Calculated properties

1. (10-11)-oriented CuCaAs surface (P63/mmc, #194), terminated by a half layer of Ca, with Cu beneath, from the bulk band edges: r²SCAN surface ionisation energy 2.31 eV
2. In4Au2Ba3 (C2/m, #12): r²SCAN bandwidth of hyperbolic dispersion 0.00 eV, mean interband ε″ (800–2500 nm) 26
3. AlY6Te3Se2 (C2/m, #12): r2SCAN+rVV10 g(E_F) 0.45 per eV per atom
4. MgTi5B4N4 (R-3m): r²SCAN B_0 251 GPa
5. monoclinic Cu2SiS3, holes: r2SCAN+SOC peak relaxation-time-normalized power factor at 300 K 18 ×10¹⁰ W/(m K² s), peak relaxation-time-normalized power factor at 600 K 37 ×10¹⁰ W/(m K² s), peak relaxation-time-normalized power factor at 900 K 50 ×10¹⁰ W/(m K² s)
6. C15 Cr2Ti, +3.38% shear strain between [001] and [110]: PET-OMat-S (machine-learned potential) (remark: without LO-TO splitting) highest phonon wavenumber at q = 0 (without LO–TO splitting) 414 cm^-1
7. amorphous Ge26As5Sb13Se56 (at.%): r2SCAN+rVV10 (remark: a learned potential made the glass) density d 4.69 g/cm3
8. beryllium phosphinate (P41212, #92): r2SCAN and r2SCAN+rVV10 static ε_r 4.1
9. CdV2O10P2 (Fdd2, #43): r2SCAN+U shifted to the HSE06 gap direct absorption onset at α = 1 μm⁻¹ 3.35 eV, computed absorption threshold measured from the band-gap energy 0.14 eV, direct absorption onset at α = 10 μm⁻¹ 4.76 eV, absorption coefficient at 589 nm from direct transitions 0.00 per μm, η_max of an ideal 0.5 μm thick solar cell (direct transitions only) 1.7 %
10. (10-14)-oriented Pd6Ca2Sb surface (R-3m, #166): r²SCAN vacuum work function 4.16 eV
11. HfNi8 (I4/mmm): r²SCAN shear modulus G 91.7 GPa, Young modulus 239 GPa, Poisson's ratio 0.31, ρ_calc 10.4 g/cm3, bulk modulus of elasticity 205 GPa, universal anisotropy index A^U 0.75
12. Ac3PaP2N8 (P-3m1): HSE computed E_gap 3.03 eV